Calculated properties

Crystal	Space group	Functional	Result
tetragonal KTlIn₂I₈	I-4m2	r2SCAN+rVV10	conventional cell volume 1172 Å³; number of atoms in the cell 24
rhombohedral Cd₇Se₆Te	R3m	r²SCAN	conventional cell volume (hexagonal axes, 42 atoms) 1250 Å³